DFT results

| formula | space group | theory | remark | result |
|---|---|---|---|---|
| Al4Pd5Zn | No. 123 | PET-OMat-S (machine-learned potential) | - | cell volume (Z = 1) 145.4 Å³ |
| K4Rb2O3 | No. 63 | DFT (r2SCAN) | - | cell volume (Z = 4) 824.4 Å³ |
| OsTc2C | No. 187 | DFT (PBE) | - | cell volume 48.48 Å³; number of atoms in the cell 4 |
| NpAl2 | Fd-3m | DFT (PBEsol) | - | cell volume 446.3 Å³; number of formula units Z 8; volume per atom 18.60 Å³ |
| Al7Ru | No. 47 | PET-OMAD-S (machine-learned potential) | - | cell volume (8 atoms) 121.8 Å³; volume per atom 15.23 Å³ |
| Ga5FeOs4 | No. 123 | DFT (r2SCAN) | - | cell volume (Z = 1) 136.0 Å³; volume per atom 13.60 Å³ |
| AlZn2Rh4Hf | No. 123 | DFT (r2SCAN) | - | cell volume (Z = 1) 113.2 Å³ |
| Al2CuHf5 | No. 140 | DFT (r2SCAN) | - | cell volume 617.6 Å³; number of formula units Z 4 |
| Nb3Zr | No. 65 | ADP (force field) | doubtful: it relaxed to a cell whose proportions differ from the given one's by over 8% | cell volume 151.5 Å³; number of atoms in the cell 8 |
| SnPb7Te8 | No. 123 | PET-OMat-S (machine-learned potential) | - | cell volume (Z = 1) 563.0 Å³ |
| In4CuPd | No. 123 | hybrid DFT (HSE06) | - | cell volume (Z = 1) 129.3 Å³ |
| C28P10OCl6 | No. 143 | r2SCAN+rVV10 | - | cell volume (Z = 1) 671.0 Å³; volume per atom 14.91 Å³ |